r2SCAN, quasi-harmonic to first order, at constant pressure, with the electrons' part, if any run on Ni-Cd compound NiCd in Fd-3m finished: r2SCAN-calculated heat capacity Cp at 300 K = 50.0 J/(mol K)
a learned potential, harmonic, on a structure that the potential relaxed and DFT didn't run on Sc3AlC4 in Immm finished: MLIP ratio of the top to the bottom of the first phonon gap (1 if gapless) = 1.04, E_ZP (ML potential) = 78.3 meV atom⁻¹, S_vib (298 K, MLIP) = 114.4 J/(mol K)
PBEsol+DMFT run on NbHfSe2Te2 in Cm finished: coefficient of the T-linear term in the electronic heat capacity = 8.226 mJ/(mol K²)
r²SCAN run on Mg-Hf-Al compound MgHf2Al3 in P63/mmc finished: E_hull = 67 meV atom⁻¹, E_coh per atom = 4.55 eV/atom, electronic DOS g(E_F) = 0.50 per eV per atom, γ_bare = 7.14 mJ/(mol K²), density = 7.12 g/cc, formation enthalpy with spin-orbit coupling = -0.351 eV/atom